Computed values

With r2SCAN, we obtain for Mg2In4Ge2AsP7 in Cm (carriers: electrons, level: amset, length: 16, thickness: 5, oxide: 1, gates: 2, supply: 0.7, off: -8) a subthreshold swing (SS) of the n-channel transistor of 67 mV per decade, a drain-induced barrier lowering (DIBL) of the n-channel transistor of 43 mV/V, an electron mobility μ_e in the channel direction of 1660 cm²/(V s) and a POP scattering rate for electrons in the channel of 8.2 per ps.